Simulation summary

We ran r2SCAN on the (001) surface of Hf2NiC [Cmcm] (5.1 Å film) and found that its work function is 3.81 eV.

When the (110) surface plane of Co2NiPd2 [I4mm, No. 107] (3.7 Å thin film) is calculated with HSEsol, the work function is 4.66 eV.

When the (101) surface plane of La4Sc [I4/mmm, No. 139] (3.6 Å thin film) is calculated with LDA, the work function is 3.09 eV.

When the (111) surface plane of IrLi2Mg [P-43m, No. 215] (outermost layer a half layer of Li, subsurface Li) is calculated with r2SCAN, the work function is 2.97 eV.

We ran PBEsol on the (30-31) surface plane of D019 GaTi3 and found that its work function is 4.13 eV.

We ran r2SCAN on the (011) surface of Sr2Pt2Cd [Immm] (ending in half a plane of Cd over Pt) and found that its work function is 3.26 eV.

We ran r2SCAN on the (100) surface plane of CGeMn3 [Pm-3m, No. 221] (outermost layer MnGe, subsurface Mn2C) and found that its work function is 4.04 eV.

When the (001) surface plane of Te2Y [P4/nmm, No. 129] (outermost layer Te, subsurface Y) is calculated with r2SCAN+rVV10, the work function is 4.95 eV.

We ran r2SCAN on the (100) surface plane of Rh5Sr8 [Pm-3m, No. 221] (outermost layer 4 Sr, subsurface 3 Rh) and found that its work function is 2.74 eV.

When the (131) surface plane of C2NbTa2 [C2/c, No. 15] is calculated with r2SCAN, the work function is 3.79 eV.

When the (110) surface plane of Nb3P [P4_2/n, No. 86] (outermost layer Nb, subsurface Nb and Nb) is calculated with r2SCAN, the work function is 3.40 eV.

We ran r2SCAN on the (10-11) surface plane of IrNi2Sb6 [P-31m, No. 162] (11.3 Å thin film) and found that its work function is 4.70 eV.

We ran r2SCAN+rVV10 on the (10-17) surface of Sb2As2Se3 [R-3m] and found that its work function is 4.49 eV.

We ran LDA on a nanosheet of Hf3S4Se4V [Pm, No. 6] (thickness of 2 layers) and found that its work function is 5.88 eV.

When the (100) surface plane of B2C4Ca [Amm2, No. 38] is calculated with r2SCAN, the work function is 2.58 eV.

We ran r2SCAN on the (011) surface plane of Ca2NiSn6 [Amm2, No. 38] (outermost layer Sn, subsurface Sn and Ni) and found that its work function is 4.26 eV.

When the (010) surface plane of ErGa [Cmcm, No. 63] (outermost layer Er, subsurface Ga) is calculated with r2SCAN, the work function is 3.03 eV.

We ran r2SCAN on the (0001) surface plane of telluronevskite (Bi3Se2Te) and found that its work function is 5.02 eV.

When the (0001) surface plane of AuNdSn [P6_3mc, No. 186] (outermost layer Au, subsurface Sn) is calculated with r2SCAN, the work function is 4.88 eV.

When the (100) surface plane of P6Pd20Y3 [Fm-3m, No. 225] (outermost layer YPd4P4, subsurface 4 Pd) is calculated with r2SCAN, the work function is 4.42 eV.

When the (110) surface plane of B2MnW2 [P4/mbm, No. 127] (outermost layer B, subsurface W2B2) is calculated with r2SCAN, the work function is 4.99 eV.

When the (130) surface plane of Co2CuInSn2Ta2Ti [Imm2, No. 44] (without spin polarization) is calculated with r2SCAN, the work function is 3.83 eV.

We ran MVS on a film, in (10-10) orientation, of Ga2InNi2 (around 11 Å in thickness, indices relative to the ordered structure's axes, outermost Ga exchanged for Al) and found that its work function is 4.83 eV.

When the (001) surface plane of InLiMg [Cmcm, No. 63] is calculated with r2SCAN, the work function is 3.93 eV.